C54 TiSi2 (Fddd) by isotropic Eliashberg theory in r2SCAN → superconducting temperature by isotropic Eliashberg theory in r2SCAN 0.0 K
LaBi2 (C2/m) by isotropic Eliashberg theory in r2SCAN → superconducting temperature by isotropic Eliashberg theory in r2SCAN 0.3 K
sudburyite (palladium monoantimonide) (P63/mmc) by isotropic Eliashberg theory in r2SCAN → superconducting temperature by isotropic Eliashberg theory in r2SCAN 1.0 K [observed: superconducting temperature = 1.5 K (B8_1)]